Calculated properties

C12H12BrIO2 (P-1) was studied in r2SCAN+rVV10, where its hole effective mass at 9° from [011] equals 6.2 mₑ, its hole mass 22° off the bc-plane normal equals 10 mₑ and its hole effective mass at 5° from [11̄1] equals 16 mₑ.
BeF₃Rb (P2₁2₁2₁, #19) was studied in r²SCAN, where its mh* (∥ b) equals 9.6 mₑ, its effective hole mass parallel to a equals 17 mₑ and its mh* along c equals 28 mₑ.
Rb₃SbTe₆Tm₂ (C2/m, #12) was studied in r2SCAN+rVV10, where its effective hole mass parallel to a equals 0.75 mₑ, its mh* (∥ b) equals 0.76 mₑ and its hole effective mass mh* normal to the (001) plane equals 14 mₑ.
Pt(NO₃)₂ (platinous nitrate) (P2₁/c, #14) was studied in r2SCAN+rVV10, where its hole band mass in a direction inclined at 5° to [001] equals 2.6 mₑ, its mh* (∥ b) equals 4.0 mₑ and its hole mass 5° off the bc-plane normal equals 12 mₑ.
Within r2SCAN+rVV10, CuLa₂NaS₄ (Cmcm, #63) is found to have an effective hole mass parallel to a of 0.58 mₑ and a mh* along c of 2.8 mₑ.
Within r²SCAN, Bi₃I₂LiO₄ (Amm2, #38) is found to have a mh* (∥ b) of 0.56 mₑ and an effective hole mass parallel to a of 0.67 mₑ.
BeGeSb₂ (I4̄2d, #122) was studied in r2SCAN+rVV10, where its ab-plane hole mass equals 0.23 mₑ and its mh* along c equals 0.25 mₑ.
Cl₆K₂SnSr (R3, #146) was studied in r2SCAN+rVV10, where its ab-plane hole mass equals 3.0 mₑ and its mh* along c equals 2.9 mₑ.